First-principles data

In₂CoNiSb₂ (R3m) (+1% (101̄0) biaxial strain) was studied in r²SCAN (remark: without LO-TO splitting), where its top optical phonon equals 191 cm⁻¹.

MgSnVF₆ (P3̄1c) was studied in r²SCAN+U, where its bulk modulus equals 74 GPa.

Te-site N (N_Te) in BiGeTe₃ (P3̄1m) (growth conditions most conducive to defect formation) was studied in r²SCAN+rVV10 with HSE06 band edges, where its formation energy with Fermi level at valence band top (charge 0) equals 3.06 eV and its formation energy with Fermi level at valence band top (charge -1) equals 3.07 eV.

CaIn₂Ga (P4/mmm) was studied in r²SCAN, where its elastic constant (C11) equals 81.1 GPa, its elastic constant (C12) equals 29.7 GPa, its elastic constant (C13) equals 27.7 GPa, its elastic constant (C33) equals 70.6 GPa, its elastic constant (C44) equals 31.1 GPa and its elastic constant (C66) equals 31.4 GPa.